Computed values

ZrCo6Ge6 (Immm) / DFT-r2SCAN / field gradient Vzz (Zr) -7.47 ×10²¹ V/m² / field gradient's asymmetry (Zr) 0.13 / quadrupole coupling size (Zr) 31.8 MHz / highest NQR line (Zr) 9.50 MHz
Rh$_2$MnIn (P4/mmm, no. 123) / DFT-r2SCAN / field gradient Vzz (Rh) -0.52 ×10²¹ V/m² / field gradient's asymmetry (Rh) 0.00 / field gradient Vzz (Mn) 0.96 ×10²¹ V/m² / field gradient's asymmetry (Mn) 0.00 / quadrupole coupling size (Mn) 7.63 MHz / highest NQR line (Mn) 2.29 MHz
Rb$_2$LiCoBr$_6$ (P$\bar{3}$m1, no. 164) / r2SCAN+U+rVV10 / field gradient Vzz (Br) 27.5 ×10²¹ V/m² / field gradient's asymmetry (Br) 0.04 / quadrupole coupling size (Br) 206 MHz / highest NQR line (Br) 103 MHz
VFeRh2 (I4/mmm) / DFT-r2SCAN / field gradient Vzz (Rh) 5.51 ×10²¹ V/m² / field gradient's asymmetry (Rh) 0.00
YTa$_2$N$_4$ (Cmcm, no. 63) / DFT-r2SCAN / field gradient Vzz (Y) 8.64 ×10²¹ V/m² / field gradient's asymmetry (Y) 0.46 / field gradient Vzz (Ta) -15.3 ×10²¹ V/m² / field gradient's asymmetry (Ta) 0.07 / quadrupole coupling size (Ta) 1176 MHz / highest NQR line (Ta) 252 MHz
Ti$_2$MnCo (P4/mmm, no. 123) / DFT-r2SCAN / field gradient Vzz (Ti) 1.19 ×10²¹ V/m² / field gradient's asymmetry (Ti) 0.49 / quadrupole coupling size (Ti) 7.10 MHz / highest NQR line (Ti) 1.48 MHz / field gradient Vzz (Mn) -2.96 ×10²¹ V/m² / field gradient's asymmetry (Mn) 0.00
Ba$_2$AgZn$_6$Al (C2/m, no. 12) / DFT-r2SCAN / field gradient Vzz (Ba) -5.31 ×10²¹ V/m² / field gradient's asymmetry (Ba) 0.02 / quadrupole coupling size (Ba) 30.3 MHz / highest NQR line (Ba) 15.1 MHz / field gradient Vzz (Ag) -4.47 ×10²¹ V/m² / field gradient's asymmetry (Ag) 0.97
In$_2$AlCrTe$_6$ (C2/c, no. 15) / r2SCAN+rVV10 / field gradient Vzz (In) 8.38 ×10²¹ V/m² / field gradient's asymmetry (In) 0.67 / quadrupole coupling size (In) 156 MHz / highest NQR line (In) 25.1 MHz / field gradient Vzz (Al) -1.29 ×10²¹ V/m² / field gradient's asymmetry (Al) 0.02
V$_{10}$Ga$_6$N (P$\bar{3}$1m, no. 162) / DFT-r2SCAN / field gradient Vzz (Ga) -6.87 ×10²¹ V/m² / field gradient's asymmetry (Ga) 0.74 / quadrupole coupling size (Ga) 28.4 MHz / highest NQR line (Ga) 15.4 MHz / field gradient Vzz (N) -0.14 ×10²¹ V/m² / field gradient's asymmetry (N) 0.00
Sc$_3$NiAl$_3$Sn$_2$ (P$\bar{6}$2m, no. 189) / DFT-r2SCAN / field gradient Vzz (Sc) 0.27 ×10²¹ V/m² / field gradient's asymmetry (Sc) 0.89 / quadrupole coupling size (Sc) 1.44 MHz / highest NQR line (Sc) 0.283 MHz / field gradient Vzz (Ni) 0.20 ×10²¹ V/m² / field gradient's asymmetry (Ni) 0.00
SrCa$_3$Ag$_4$ (Pmm2, no. 25) / DFT-r2SCAN / field gradient Vzz (Sr) -0.07 ×10²¹ V/m² / field gradient's asymmetry (Sr) 0.83 / quadrupole coupling size (Sr) 0.509 MHz / highest NQR line (Sr) 0.080 MHz
YZrIn$_2$ (Pmmm, no. 47) / DFT-r2SCAN / field gradient Vzz (Y) -4.76 ×10²¹ V/m² / field gradient's asymmetry (Y) 0.67 / field gradient Vzz (Zr) -5.37 ×10²¹ V/m² / field gradient's asymmetry (Zr) 0.45 / quadrupole coupling size (Zr) 22.9 MHz / highest NQR line (Zr) 6.61 MHz
ScTiMo2C3 (Cm) / DFT-r2SCAN / field gradient Vzz (Sc) -2.74 ×10²¹ V/m² / field gradient's asymmetry (Sc) 0.55 / quadrupole coupling size (Sc) 14.6 MHz / highest NQR line (Sc) 3.02 MHz / field gradient Vzz (Ti) -4.32 ×10²¹ V/m² / field gradient's asymmetry (Ti) 0.88
RbAuPSe2S (C2/m) / r2SCAN+rVV10 / field gradient Vzz (Se) 41.4 ×10²¹ V/m² / field gradient's asymmetry (Se) 0.96 / field gradient Vzz (S) 19.1 ×10²¹ V/m² / field gradient's asymmetry (S) 0.10 / quadrupole coupling size (S) 32.1 MHz / highest NQR line (S) 16.1 MHz
Ba6Co2ON6 (R-3) / DFT-r2SCAN / field gradient Vzz (N) -1.60 ×10²¹ V/m² / field gradient's asymmetry (N) 0.48 / quadrupole coupling size (N) 0.790 MHz / highest NQR line (N) 0.688 MHz
BaSrSiO$_4$ (P2$_1$2$_1$2$_1$, no. 19) / DFT-r2SCAN / field gradient Vzz (Ba) -6.88 ×10²¹ V/m² / field gradient's asymmetry (Ba) 0.84 / quadrupole coupling size (Ba) 39.2 MHz / highest NQR line (Ba) 21.8 MHz / field gradient Vzz (Sr) 4.85 ×10²¹ V/m² / field gradient's asymmetry (Sr) 0.40